Simulation summary

## strontium scandium aluminum oxide (Sr₂ScAlO₆) (Fm-3m)
r²SCAN results
lowest optical phonon at the zone centre (negative if imaginary): 113.5 cm⁻¹
mean linear thermal expansion coefficient at 300 K: 9.174 10⁻⁶/K
mean Grüneisen parameter at 300 K: 1.483
heat capacity at constant pressure at 300 K: 210.0 J/(mol K)
entropy at 298.15 K: 222.7 J/(mol K)

## lanthanum manganese copper germanide (La₂Mn₃CuGe₄) (P-4m2)
r²SCAN results
energy above hull: 15 meV/atom
cohesive energy: 4.32 eV/atom
states at Fermi level: 0.53 per eV per atom
unenhanced Sommerfeld coefficient: 12.6 mJ/(mol K²)
density: 6.84 g/cm³